Simulation summary

At the DFT (r2SCAN) level, Hg2 Mg1 Te4 Zn1 in P3m1, trigonal shows a mass per unit volume of 6.236 g/cm^3, an average distance from each atom to its closest neighbor of 2.764 angstrom, an a-axis length of 4.536 angstrom, a lattice parameter c of 14.96 angstrom and an average of the 4 shortest interatomic distances from the Mg site of 2.788 angstrom.
According to DFT (r2SCAN), CaIr3Ge2 in P6/mmm has a mass per unit volume of 12.25 g/cm^3, a cohesive energy (E_coh) of 5.76 eV atom⁻¹ and a total density of states (TDOS) at E_F of 0.404 per eV per atom.
At the DFT (r2SCAN) level, Ba4 Ni1 in Fdd2, orthorhombic shows a mass per unit volume of 3.86 g/cm^3.
At the DFT (r2SCAN) level, YCo in P63/mmc shows a mass per unit volume of 5.36 g/cm^3, an E_hull (compound itself excluded from the hull) of -20 meV per atom, a cohesive energy (E_coh) of 4.54 eV atom⁻¹ and a total density of states (TDOS) at E_F of 0.55 per eV per atom.